DFT results

We ran r2SCAN on CoFeIrNb [Pmmm] and found that its calculated band gap with spin-orbit coupling is 0.00 eV.
When K4O4Rh [C2/m] is calculated with HSE06, the calculated band gap is 2.58 eV.
When YbAl2S4 [Cccm] is calculated with r²SCAN shifted to the HSE06 gap with spin–orbit coupling, the refractive index at long wavelengths is 2.14, the electronic permittivity is 4.58, the refractive index at 589 nm is 2.22, the birefringence at long wavelengths is 0.032, the birefringence at 589 nm is 0.028 and the Abbe number is 14.
When Br8Sn3V [R-3m] is calculated with r²SCAN+U+rVV10, the calculated least direct gap is 2.04 eV and the calculated band gap with spin-orbit coupling is 1.99 eV.
When AsDyTe [Pnma] is calculated with r²SCAN shifted to the HSE06 gap (remark: 4f levels left out), the calculated onset above band gap is 0.07 eV, the direct absorption at 589 nm is 31 per μm and the efficiency of an ideal solar cell 0.5 μm thick by direct absorption is 15.2 %.
When AlC2Nb4Sb [P-6m2] is calculated with r2SCAN, the volume is 15.3 Å³/atom.
When CsNaO8Ru2 [C2/m] is calculated with r2SCAN, the energy above hull is 30 meV/atom, the cohesive energy is 4.27 eV/atom and the density is 3.50 g/cm³.
We ran r²SCAN with HSE06 band edges on As vacancy in Al8SbAs7 [F-43m] (site 24g at 0.5 0.25 0.25, in the growth that favours it most) and found that its formation energy with Fermi level at valence band top (charge +1) is 1.87 eV, its formation energy with Fermi level at valence band top (charge 0) is 2.92 eV and its formation energy with Fermi level at valence band top (charge -1) is 3.98 eV.
When Ca6InNi2 [Immm] is calculated with r2SCAN, the resistivity times mean free path along worst axis is 47.3 ×10⁻¹⁶ Ω m² and the spin polarisation of current is -27 %.
We ran r²SCAN+U on CaHMnO5Si [P2_12_12_1] and found that its bulk over shear modulus is 1.85, its longitudinal sound speed is 7.33 km/s, its transverse sound speed is 4.11 km/s, its mean sound speed is 4.57 km/s, its Debye temperature is 627 K and its minimum lattice thermal conductivity is 1.8 W/(m K).
When MoNbTe8V2 [Pmm2] is calculated with r²SCAN+rVV10, the states at Fermi level with spin-orbit coupling is 0.30 per eV per atom.
We ran r²SCAN+U+rVV10 on CsMoO7Re [Cc] and found that its energy of formation is -1.98 eV/atom.